DFT results

| Crystal | Theory | W_sep [J m⁻²] | Smallest cross-interface atomic separation [Å] | Interface dipole potential step ΔV [eV] |
|---|---|---|---|---|
| RbDyS2(11-20) [R-3m] on a La2O3(0001) [P-3m1] substrate, lattice match 4 | r2SCAN+rVV10 | 0.847 | 2.20 | 0.232 |